Simulation summary

Zn5STe4 (I-4) by PBEsol => elastic stiffness coefficient c13 43.57 GPa, elastic stiffness coefficient c33 76.81 GPa, elastic stiffness coefficient c44 34.70 GPa, Hill-averaged Poisson ratio 0.296, longitudinal wave velocity of the polycrystalline aggregate 4.003 km s⁻¹, transverse elastic wave velocity in the polycrystal 2.156 km s⁻¹
tetragonal ZnRh3Cr2 (P4/mmm) by r²SCAN => elastic stiffness coefficient c13 175.7 GPa, elastic stiffness coefficient c33 238.9 GPa, elastic stiffness coefficient c44 123.2 GPa, highest spin magnetic moment among all atomic sites 2.742 Bohr magnetons, Hill-averaged Poisson ratio 0.335
Mn6CO2 (P-31m), at 10 GPa by PBEsol => elastic stiffness coefficient c13 165.1 GPa, elastic stiffness coefficient c33 303.4 GPa, elastic stiffness coefficient c44 111.9 GPa, highest spin magnetic moment among all atomic sites 1.955 Bohr magnetons, Hill-averaged Poisson ratio 0.323, longitudinal wave velocity of the polycrystalline aggregate 6.509 km s⁻¹
trigonal ordered W0.75Mo0.25S1.75Te0.25 (P3m1) by GFN1-xTB (tight binding) (remark: doubtful: it relaxed to a cell whose proportions differ from the given one's by over 8%) => elastic stiffness coefficient c13 16.27 GPa, elastic stiffness coefficient c33 103.6 GPa, elastic stiffness coefficient c44 13.01 GPa, Hill-averaged Poisson ratio 0.254
hexagonal ordered Ga0.5Al0.5Se (P-6m2) by rVV10 => elastic stiffness coefficient c13 12.24 GPa, elastic stiffness coefficient c33 38.27 GPa, elastic stiffness coefficient c44 9.24 GPa, Hill-averaged Poisson ratio 0.262
tetragonal CdRb2O2 (I4/mmm) by PBEsol => elastic stiffness coefficient c13 22.22 GPa, elastic stiffness coefficient c33 78.05 GPa, elastic stiffness coefficient c44 8.77 GPa, Hill-averaged Poisson ratio 0.310, longitudinal wave velocity of the polycrystalline aggregate 3.180 km s⁻¹, transverse elastic wave velocity in the polycrystal 1.668 km s⁻¹
trigonal Sn2GeS3Se3 (P3m1) by HSE06+D3(BJ) => elastic stiffness coefficient c13 16.37 GPa, elastic stiffness coefficient c33 40.77 GPa, elastic stiffness coefficient c44 13.48 GPa, Hill-averaged Poisson ratio 0.251